Task: estimate the r2SCAN meta-GGA result for indium tungsten oxide (InWO$_{4}$) (Pnma).
Answer: cell volume (48 atoms) 802.6 Å³

Q: What does r²SCAN+U give for strontium chromium niobium oxide (Sr$_{2}$CrNbO$_{6}$) (P6$_{3}$/mmc)?
A: The unit cell volume is 504.8 Å³ and the number of formula units Z is 4.

Q: What does DFT (PBEsol) give for Ga2InNSbAs (Cm)?
A: The unit cell volume is 257.3 Å³ and the number of atoms in the cell is 12.

Q: What does PET-OMat-S (machine-learned potential) give for HfV4Mo3 (P4/mmm)?
A: The cell volume is 121.6 Å³ and the number of formula units Z is 1.

Task: estimate the DFT (PBEsol) result for intermetallic HfCu$_{4}$Ga (F$\bar{4}$3m).
Answer: cell volume (Z = 4) 321.7 Å³

Q: What does r2SCAN meta-GGA give for lithium copper molybdenum oxide (Li$_{2}$CuMo$_{2}$O$_{8}$) (P$\bar{1}$)?
A: The unit cell volume is 138.6 Å³ and the number of atoms in the cell is 13.

Q: What does r²SCAN+rVV10 give for sodium aluminum tin selenide (NaAlSnSe$_{4}$) (I$\bar{4}$)?
A: The unit cell volume (Z = 2) is 401.4 Å³.

Task: estimate the DFT (PBEsol) result for barium tin titanium oxide (Ba$_{3}$SnTi$_{2}$O$_{9}$) (Cmmm).
Answer: cell volume (30 atoms) 392.4 Å³